| Compound | Symmetry | Case | Method | Remark | Result |
|---|---|---|---|---|---|
| Y2OS2 | P21/c | Te substituting for S (5-fold site), 1 in 16 | HSE06 | - | calculated largest Eg near the Fermi energy 3.139 eV; calculated gap between the highest occupied and lowest unoccupied levels 3.139 eV |
| Cd8S4SeTe3 | P1 | neutral Cd vacancy (site 3 of 8), 32-atom cell | HSE06 | doubtful: the moment doesn't fit the electron count, so bands are partly filled on this k-mesh | calculated largest Eg near the Fermi energy 0.717 eV; calculated gap between the highest occupied and lowest unoccupied levels 0.000 eV; cell spin magnetic moment 0.513 Bohr magnetons; maximum atom-resolved spin moment 0.227 Bohr magnetons |
| ZnSiO3 ilmenite | - | Se atom occupying a Si lattice site, substituted fraction x = 1/14 | SCAN+rVV10 | - | calculated largest Eg near the Fermi energy 3.306 eV; calculated gap between the highest occupied and lowest unoccupied levels 3.306 eV |
| tetragonal MgAl2O4 | I4_1/amd | Pt atom occupying an Al lattice site, substituted fraction x = 1/8 | HSE06 | doubtful | calculated largest Eg near the Fermi energy 2.154 eV |